DFT results

When Mn$_8$FeH (space group No. 139) is calculated with DFT (r2SCAN), the formation energy is 0.03 eV per atom.

When Ca$_2$Fe$_3$O$_7$ (space group No. 160) is calculated with r²SCAN+U, the density is 3.11 g/cm³ and the energy above competing phases is 85 meV/atom.

We ran r²SCAN+rVV10 on VN$_2$F$_2$ (space group No. 123) and found that its density is 2.42 g/cm³, its energy above competing phases is 151 meV/atom and its cohesive energy is 5.08 eV/atom.

We ran GLLB-SC on WMo$_2$S$_6$ (space group No. 8) and found that its computed band gap is 1.25 eV.

When Pb$_2$TiSnO$_6$ (space group No. 38) is calculated with DFT (r2SCAN) (remark: doubtful), the hole mass (harmonic mean over directions) is 0.668 m_e.

We ran hybrid DFT (HSE06) on KSnClF2 (space group P21/m) and found that its computed least direct gap is 3.46 eV.

When Na$_2$TaNbO$_6$ (space group No. 146) is calculated with RPBE (remark: doubtful), the hole mass (harmonic mean over directions) is 4.342 m_e.

We ran r²SCAN, from the optical spectrum on PbSbTe$_2$ (space group No. 166) and found that its plasma energy of the free electrons is 6.72 eV.